First-principles data

monoclinic Ba2PdPt [P2_1/m, No. 11] | r2SCAN | convex hull distance ΔE_hull 19 meV per atom | cohesive energy Ec 4.19 eV atom⁻¹ | DOS at the Fermi level 0.13 per eV per atom | unrenormalized Sommerfeld coefficient γ0 1.24 mJ/(mol K²) | D_calc 7.96 g/cm³ | ΔHf (incl. SOC) -0.689 eV atom⁻¹
Mg3CoPd12 [P4/mmm] | r2SCAN | convex hull distance ΔE_hull 22 meV per atom | cohesive energy Ec 4.03 eV atom⁻¹ | DOS at the Fermi level 0.94 per eV per atom | unrenormalized Sommerfeld coefficient γ0 35.7 mJ/(mol K²) | D_calc 9.78 g/cm³
hexagonal Ni2ScSi [P6_3/mmc, No. 194] | r2SCAN | convex hull distance ΔE_hull 40 meV per atom | cohesive energy Ec 5.25 eV atom⁻¹ | DOS at the Fermi level 0.49 per eV per atom | unrenormalized Sommerfeld coefficient γ0 4.68 mJ/(mol K²) | D_calc 5.81 g/cm³
monoclinic MnPd2Te3 [P2_1/m, No. 11] | r2SCAN+rVV10 | convex hull distance ΔE_hull 133 meV per atom | cohesive energy Ec 3.62 eV atom⁻¹ | DOS at the Fermi level 0.57 per eV per atom | unrenormalized Sommerfeld coefficient γ0 8.04 mJ/(mol K²) | D_calc 7.66 g/cm³ | ΔHf (incl. SOC) -0.301 eV atom⁻¹
rhombohedral Cu12La2Ni5 [R-3m, No. 166] | r2SCAN | convex hull distance ΔE_hull 27 meV per atom | cohesive energy Ec 4.21 eV atom⁻¹ | DOS at the Fermi level 0.44 per eV per atom | unrenormalized Sommerfeld coefficient γ0 19.8 mJ/(mol K²) | D_calc 8.59 g/cm³
tetragonal ordered CaPt2Ge1.5Si0.5 [P-4m2, No. 115] | r2SCAN | convex hull distance ΔE_hull 21 meV per atom | cohesive energy Ec 5.19 eV atom⁻¹ | DOS at the Fermi level 0.41 per eV per atom | unrenormalized Sommerfeld coefficient γ0 4.80 mJ/(mol K²) | D_calc 9.97 g/cm³ | ΔHf (incl. SOC) -0.853 eV atom⁻¹
monoclinic Sc6Se5Te [C2/m, No. 12] | r2SCAN | convex hull distance ΔE_hull 56 meV per atom | cohesive energy Ec 4.96 eV atom⁻¹ | DOS at the Fermi level 0.57 per eV per atom | unrenormalized Sommerfeld coefficient γ0 16.1 mJ/(mol K²) | D_calc 5.16 g/cm³ | ΔHf (incl. SOC) -1.702 eV atom⁻¹
Y2Sc4In3C3 [C2/c] | r2SCAN | convex hull distance ΔE_hull 41 meV per atom | cohesive energy Ec 5.18 eV atom⁻¹ | DOS at the Fermi level 0.50 per eV per atom | unrenormalized Sommerfeld coefficient γ0 14.0 mJ/(mol K²) | D_calc 5.20 g/cm³